First-principles data

compound, method, result
In2Se3-tet on Mo0.5W0.5Te2, HSE06 with r2SCAN's spin-orbit shift, computed band gap of Mo0.5W0.5Te2 1.29 eV; computed band gap of In2Se3-tet 1.50 eV
TeO2/HfNBr van der Waals heterostructure, HSE06 with r2SCAN's spin-orbit shift, computed band gap of HfNBr 2.972 eV; computed band gap of TeO2 3.665 eV
ZnPS3/HfS2 van der Waals heterostructure, HSE06 with r2SCAN's spin-orbit shift, computed band gap of HfS2 2.01 eV; computed band gap of ZnPS3 3.43 eV